At the GGA-PBEsol level, Mn3FeRh2 (P4/mmm) shows an isotropic aggregate V_S of 3.296 km/s and an elastic Debye temperature θ_D of 472.8 K.
At the PET-OMAD-S (machine-learned potential) level, VCr (Pm-3m) shows an isotropic aggregate V_S of 2.258 km/s and an elastic Debye temperature θ_D of 334.2 K.
At the r²SCAN level, tetragonal Cr1 Fe1 P2 Sr1 (I-4m2) shows an isotropic aggregate V_S of 3.232 km/s and an elastic Debye temperature θ_D of 411.7 K.
At the HSE06 level, SnB2ZrS3O3 (P1) shows an isotropic aggregate V_S of 2.340 km/s and an elastic Debye temperature θ_D of 295.3 K.